r2SCAN run on TiTa3V8 in P3m1 finished: interband ε2 (0.5 eV) = 80, interband ε2 (0.75 eV) = 59, interband ε2 (1 eV) = 49, interband ε2 (1.25 eV) = 40, interband ε2 (1.5 eV) = 40, interband ε2 (2 eV) = 37
r2SCAN run on Y₃AlN in No. 63 finished: log moment slope with log volume = -0.32, hydrostatic bulk modulus = 82.2 GPa
r2SCAN+rVV10 with HSE06 band edges run on cubic VH₂(111)/trigonal AlPO₄(0001) (remark: this method failed a lab check: a barrier's change between two metals on one substrate) finished: electron barrier = 2.71 eV, hole barrier = 5.13 eV
r2SCAN run on NbZnAl₂ in No. 119 finished: interband ε2 (3 eV) = 16, interband ε2 (5 eV) = 18